Computed values

Ge6 Nb10 S1 in P-31m, trigonal by r2SCAN => imaginary part of the interband dielectric function at 0.5 eV 92, imaginary part of the interband dielectric function at 0.75 eV 69, imaginary part of the interband dielectric function at 1 eV 49, imaginary part of the interband dielectric function at 1.25 eV 38, imaginary part of the interband dielectric function at 1.5 eV 34, imaginary part of the interband dielectric function at 2 eV 21
Sc1 Zn2 Zr6 in C2/m, monoclinic by r2SCAN => imaginary part of the interband dielectric function at 3 eV 16, imaginary part of the interband dielectric function at 5 eV 7.1